DFT results

Task: estimate the r2SCAN+U+rVV10 result for TlFe2Cl6 (space group C2).
Answer: effective electron mass in the c direction 4.2 m_0

Task: estimate the r2SCAN meta-GGA result for RbB3O5 (space group P212121).
Answer: effective electron mass in the c direction 0.54 m_0, electron effective mass along a 0.57 m_0 and electron effective mass along b 0.62 m_0

Task: estimate the r2SCAN meta-GGA result for α-NaVO3 (space group C2/c).
Answer: effective electron mass in the c direction 6.2 m_0 and electron effective mass along b 48 m_0

Q: What does r2SCAN+U give for V(PO4)F (space group P-1)?
A: The electron effective mass at 4° from [110] is 1.6 m_0 and the electron effective mass at 12° from [1−10] is 8.2 m_0.

Q: What does r2SCAN meta-GGA give for K3AgMo2O8 (space group P-3m1)?
A: The me* (∥ ab) is 4.7 m_0 and the effective electron mass in the c direction is 14 m_0.

Q: What does r2SCAN meta-GGA give for GeAs2O4 (space group P21/c)?
A: The me* at 7° from c is 0.73 m_0, the electron effective mass m* along a direction tilted 7° from the reciprocal axis a* is 1.4 m_0 and the electron effective mass along b is 2.1 m_0.

Q: What does r2SCAN+rVV10 give for C10H11N3OS (space group P-1)?
A: The electron effective mass along a is 2.2 m_0.

Q: What does r2SCAN meta-GGA give for Ag2Bi2O2SeS (space group P4mm)?
A: The me* (∥ ab) is 0.22 m_0 and the effective electron mass in the c direction is 0.41 m_0.

Task: estimate the r2SCAN meta-GGA result for Ba6Nd2Ti4O17 (space group P63/mmc).
Answer: me* (∥ ab) 3.6 m_0

Task: estimate the r2SCAN+U result for Ba3SrCo4O12 (space group Pmm2).
Answer: electron effective mass along a 7.0 m_0

Task: estimate the r2SCAN+rVV10 result for LiAgAt2 (space group P3m1).
Answer: me* (∥ ab) 0.17 m_0 and effective electron mass in the c direction 0.20 m_0

Q: What does r2SCAN+U give for Bi2NiRuO6 (space group P21/c)?
A: The electron effective mass along b is 5.1 m_0 and the electron effective mass along a is 9.5 m_0.

Q: What does r2SCAN+rVV10 give for LiAgSnBr4 (space group Imma)?
A: The electron effective mass along b is 0.33 m_0, the electron effective mass along a is 0.79 m_0 and the effective electron mass in the c direction is 0.86 m_0.

Task: estimate the r2SCAN meta-GGA result for YRuF6 (space group C2/m).
Answer: electron effective mass along b 3.3 m_0

Q: What does r2SCAN+U give for NiCoFeO4 (space group Imma)?
A: The electron effective mass along a is 2.9 m_0, the effective electron mass in the c direction is 8.4 m_0 and the electron effective mass along b is 28 m_0.

Task: estimate the r2SCAN+rVV10 result for Cs2KCa2Br7 (space group I4/mmm).
Answer: me* (∥ ab) 0.38 m_0 and effective electron mass in the c direction 0.41 m_0

Q: What does r2SCAN meta-GGA give for Rb3PaO4 (space group Cmmm)?
A: The effective electron mass in the c direction is 0.65 m_0, the electron effective mass along a is 0.76 m_0 and the electron effective mass along b is 0.85 m_0.

Q: What does r2SCAN meta-GGA give for Ga(IO3)3 (space group P63)?
A: The me* (∥ ab) is 0.97 m_0 and the effective electron mass in the c direction is 1.0 m_0.

Task: estimate the r2SCAN+rVV10 result for BiAlO3 (space group R-3).
Answer: me* (∥ ab) 0.85 m_0 and effective electron mass in the c direction 1.8 m_0

Q: What does r2SCAN+rVV10 give for K2PdBrCl3 (space group Amm2)?
A: The effective electron mass in the c direction is 0.61 m_0, the electron effective mass along b is 0.73 m_0 and the electron effective mass along a is 7.3 m_0.

Task: estimate the r2SCAN+U result for Ba2NdWO6 (space group C2/m).
Answer: electron effective mass m* along a direction tilted 2° from the reciprocal axis a* 0.54 m_0, me* at 2° from c 1.1 m_0 and electron effective mass along b 1.1 m_0

Task: estimate the r2SCAN meta-GGA result for AgMgPO4 (space group I-4).
Answer: me* (∥ ab) 0.51 m_0 and effective electron mass in the c direction 0.52 m_0

Task: estimate the r2SCAN meta-GGA result for Na2NbO2(AsO4) (space group C2/c).
Answer: effective electron mass in the c direction 0.93 m_0 and electron effective mass along b 12 m_0

Q: What does r2SCAN+rVV10 give for HgInTeI (space group P3m1)?
A: The me* (∥ ab) is 0.16 m_0 and the effective electron mass in the c direction is 0.15 m_0.